{"formula": "TiTeF8", "sg": "P212121, #19", "xc": "r2SCAN+rVV10", "magnetic moment [μB per formula unit]": 0.00}
{"formula": "EuPd2Al3", "sg": "P6/mmm, #191", "xc": "r²SCAN", "magnetic moment [μB per formula unit]": 7.12}
{"formula": "H4CoO2Cl2", "sg": "C2/m, #12", "xc": "PBE", "remark": "other calculations of this phase find no net moment", "magnetic moment [μB per formula unit]": 3.00}
{"formula": "Fe2Mn", "sg": "I4/mmm, #139", "xc": "PBE", "remark": "doubtful; other calculations of this phase find no net moment", "magnetic moment [μB per formula unit]": 2.08}